{"compound": "Y3TaO7", "space_group": "C2221", "method": "r2SCAN+rVV10", "total spin moment per formula unit [μB]": 0.00}
{"compound": "HfTaCN", "space_group": "P-3m1", "method": "r²SCAN", "total spin moment per formula unit [μB]": 0.00}
{"compound": "Ca2NiMoO6", "space_group": "C2/m", "method": "r2SCAN+U", "total spin moment per formula unit [μB]": 0.00}
{"compound": "La6ScIn5", "space_group": "P2/m", "method": "r²SCAN", "total spin moment per formula unit [μB]": 0.00}